Simulation summary

Mg₂Ag₂Au₅ [P-1] by r2SCAN meta-GGA -> formation energy from the elements -0.30 eV atom⁻¹
La₃Ga₃Al₂SnO₁₄ [P321] by r2SCAN meta-GGA -> formation energy from the elements -2.91 eV atom⁻¹
TaNiB [P-3m1] by r2SCAN meta-GGA -> formation energy from the elements -0.28 eV atom⁻¹
Mg2Si2SbPAs2 [C2] by r2SCAN meta-GGA -> formation energy from the elements -0.35 eV atom⁻¹
TiPtSSe₃ [Pm] by r2SCAN meta-GGA (remark: doubtful: it includes the strain energy of another functional's geometry) -> formation energy from the elements -0.86 eV atom⁻¹
KCeGeSe₄ [P2₁] by r2SCAN meta-GGA -> formation energy from the elements -1.35 eV atom⁻¹
TiNbGaC [Pm] by r2SCAN meta-GGA -> formation energy from the elements -0.76 eV atom⁻¹
Heusler Pd₂ZrAl by vdW-DF2 -> formation energy from the elements -0.76 eV atom⁻¹
Hg₄S₂SeTe [Amm2] by r2SCAN+SOC -> formation energy from the elements -0.23 eV atom⁻¹
Al₂Ga₄PAs₅ [Pmm2] by HSE06 hybrid DFT -> formation energy from the elements -0.52 eV atom⁻¹
Zn₂CrN₃ [Cmc2₁] by r2SCAN meta-GGA -> formation energy from the elements -0.29 eV atom⁻¹
spinel CdFe2O4 [Fd-3m] by rev-vdW-DF2 -> formation energy from the elements -1.27 eV atom⁻¹ [experiment: formation enthalpy -1069.8 kJ/mol]
AlInPSb [Pm] by PBEsol+D3(BJ) (remark: doubtful: it includes the strain energy of another functional's geometry) -> formation energy from the elements -0.12 eV atom⁻¹
TiWP2 [P-3m1] by r2SCAN meta-GGA -> formation energy from the elements -0.81 eV atom⁻¹
Ba2GeO4 [Ama2] by MACE-MPA-0 (machine-learned potential) -> formation energy from the elements -2.56 eV atom⁻¹
ScRu₃B₂ [P6/mmm] by HSE06 hybrid DFT -> formation energy from the elements -0.57 eV atom⁻¹